Calculated properties

MgBeS2 (P-4m2)
functional: DFT-r2SCAN
bulk modulus B: 76 GPa

CaRu2Si2 (I4/mmm, tetragonal)
functional: DFT-r2SCAN
bulk modulus B: 125 GPa

Mn2GaO4 (Imma, orthorhombic)
functional: r2SCAN+U
bulk modulus B: 167 GPa

Sr3Ir4Si4 (I-43m, cubic)
functional: DFT-r2SCAN
bulk modulus B: 133 GPa